Simulation summary

When Pca21 HfO2(210) on R-3c NaNO3(10-11) is calculated with r2SCAN+rVV10, the interface separation energy is 1.09 J m-2, the shortest interatomic distance across the interface is 2.20 Å and the interface dipole is 0.84 eV. We ran r2SCAN+rVV10 on C9H19ClN2O2S2Si (space group Pc) and found that its avg. Bader charge (Cl) is -0.79 e. We ran HSE06 on interstitial F in amorphous HfSiO4 (mean over sites, Fermi level at the valence band's top, against F2 molecules) (remark: this method failed its lab check; a learned potential made the glass) and found that its defect formation energy E_f in the -1 charge state is 0.20 eV. We ran r2SCAN+rVV10 on Ir(110) (Fm-3m)/CuAlO2(01-12) (R-3m) and found that its shortest interatomic distance across the interface is 2.13 Å and its interface dipole is 0.873 eV. We ran HSE06 on Ca2CuRhO6 (space group P2_1/c) and found that its computed energy gap for one spin direction is 3.88 eV. We ran r2SCAN on a Ni3Si/Si(001) Schottky junction, with interfacial Mg and found that its interfacial energy is 0.60 J m-2. When amorphous Sb48Ge16Te36 is calculated with r2SCAN+rVV10 (remark: a learned potential made the glass), the volumetric mass density is 5.79 g/cc. When Tl2RaO2 (space group R-3m) is calculated with r2SCAN+rVV10, the ab-plane effective electron mass is 0.30 m_0 and the electron effective mass along the c axis is 0.15 m_0. We ran r2SCAN on Sc6Ir2Ga (space group Immm) and found that its volume is 20.6 Å^3/atom. When KNiFe(PO4)2 (space group P2_1/c) is calculated with r2SCAN+U, the [10−1]-direction electron mass is 43 m_0. When LaTa2O5N (space group P21) is calculated with r2SCAN shifted to the HSE06 gap, the direct absorption onset at α = 1 μm⁻¹ is 3.84 eV, the computed blueshift of the absorption onset from the bandgap is 0.19 eV, the direct absorption onset at α = 10 μm⁻¹ is 4.18 eV, the direct-transition absorption coefficient α(589 nm) is 0.00 per μm and the theoretical maximum power conversion efficiency of a 0.5 μm thick solar cell from direct absorption is 0.2 %. We ran r2SCAN on Zr3Ni8Pt (space group R3m) and found that its real permittivity ε′ at 633 nm is -9.6 and its imaginary part of the dielectric function at 633 nm is 27. We ran r2SCAN on Sr6La3Cu3Ti3O20 (space group Cm) and found that its dNN(Cu–O) is 1.87 Å, its dNN(Ti–O) is 1.87 Å, its dNN(La–O) is 2.26 Å and its dNN(Sr–O) is 2.42 Å. We ran r2SCAN on FeIr4Zn2Ge (space group P4/mmm) and found that its reflectance at 450 nm is 51 %, its reflectance at 550 nm is 51 %, its reflectance at 633 nm is 51 % and its reflectance at 650 nm is 52 %. When MgSi16O32 (space group P2/m) is calculated with r2SCAN, the computed band gap Eg is 2.82 eV. We ran MACE-MPA-0+D3(BJ) (machine-learned potential) on zinc-blende AlAs (space group F-43m) (shear strain of +3.6% between the [001] and [110] directions) and found that its energy relative to the unstrained structure is 4.509 meV atom⁻¹ and its shear stress τ is 1.762 GPa. We ran rVV10 on C6H2Cl4 (space group P2_1/c) and found that its average Cl-site bond length (first coordination sphere) is 1.739 Å. When electrons as charge carriers in CsLuCdTe3 (space group Cmcm) is calculated with HSE06 with spin–orbit coupling, the 600 K Seebeck coefficient when doped to 1e+18 carriers per cubic centimeter is -556 μV K⁻¹, the 600 K Seebeck coefficient when doped to 1e+19 carriers per cubic centimeter is -359 μV K⁻¹, the 600 K Seebeck coefficient when doped to 1e+20 carriers per cubic centimeter is -172 μV K⁻¹ and the 600 K Seebeck coefficient when doped to 1e+21 carriers per cubic centimeter is -50 μV K⁻¹. When Au on AlN(10-10) is calculated with r2SCAN with HSE06 band edges (remark: this method failed its lab check), the n-type Schottky barrier height is 3.11 eV and the p-type Schottky barrier height is 2.50 eV. We ran PBEsol on BaSrPtZn (space group R3m) (remark: doubtful) and found that its mean carrier speed at the Fermi energy is 3.077 10⁵ m/s. We ran r2SCAN on the (001) facet of NdAuAl (space group Pnma) (Nd termination above Au) and found that its surface energy γ is 1.39 J m-2. When C17H17BrN2 (space group P-1) is calculated with r2SCAN+rVV10, the convex hull distance ΔE_hull is 213 meV atom⁻¹, the cohesive energy is 4.93 eV/atom and the crystal density is 1.63 g/cc. We ran r2SCAN on Cs2(UO2)2(SeO4)3 (space group P-42_1m) and found that its in-plane (ab) hole effective mass is 25 m_0. We ran r2SCAN+rVV10 on Be4TeSe3 (space group P3m1) and found that its total magnetic moment per atom is 0.00 μB/atom.